{"formula": "rubidium hexachlorostannate", "sg": "No. 164", "xc": "r2SCAN-L", "unit cell volume [Å³]": 253.4, "number of formula units Z": 1, "volume per atom [Å³]": 28.16}
{"formula": "Al3 Ca2 Os1", "sg": "No. 194", "xc": "r2SCAN meta-GGA", "unit-cell volume [Å³]": 237.0, "number of atoms in the cell": 12, "volume per atom [Å³]": 19.75}
{"formula": "Br6 Cs2 Ir1 Li1", "sg": "No. 164", "xc": "DFT-LDA", "unit cell volume [Å³]": 278.8, "number of atoms in the cell": 10}
{"formula": "Al2 Ge2 Mg1", "sg": "No. 164", "xc": "r2SCAN meta-GGA", "unit cell volume (5 atoms) [Å³]": 98.23, "volume per atom [Å³]": 19.65}